Compound; Space group; System; Functional; Remark; Result
strontium orthoplumbate; Pbam; CB electrons; r²SCAN with spin–orbit coupling; -; "highest power factor over relaxation time (300 K) 2.6 ×10¹⁰ W/(m K² s); highest power factor over relaxation time (600 K) 7.2 ×10¹⁰ W/(m K² s); highest power factor over relaxation time (900 K) 13 ×10¹⁰ W/(m K² s)"
MgNiIr; Imma; -; r2SCAN meta-GGA; -; "shear modulus 76.9 GPa; Young's modulus 202 GPa; Poisson ratio 0.31; density 10.5 g/cm³; hydrostatic bulk modulus 174 GPa; universal anisotropy index 0.41"
NbFe4Au; F-43m; -; MACE-MPA-0 (machine-learned potential); -; lowest optical phonon at the zone centre (negative if imaginary) 104.4 cm⁻¹
Pt3Ge(101) on AgInTe2(001); -; -; r²SCAN+rVV10; -; "shortest distance across 2.60 Å; interface dipole 0.04 eV"
TcOF4; P63/m; -; r²SCAN+rVV10; -; largest spin moment within a sphere 0.43 μB
Mg3Zn2Sn; P4/mmm; (110)-oriented surface, 9.4-Å-thick slab; DFT-LDA; doubtful: it includes the strain energy of another functional's geometry; surface energy 0.70 J/m2
Ca2Zn2Al3; C2/m; -; r2SCAN meta-GGA; -; "reflectance (450 nm) 61 %; reflectance (550 nm) 62 %; reflectance (633 nm) 62 %; reflectance (650 nm) 62 %"
Hf2CrN3; Immm; -; HSE06 hybrid DFT; -; net moment 0.46 μB/atom